Computed values

At the SCAN+rVV10 level, Mg4SeSTe2 [I-4] shows a unit cell volume of 453.0 Å³, a number of formula units Z of 2 and a volume per atom of 28.31 Å³.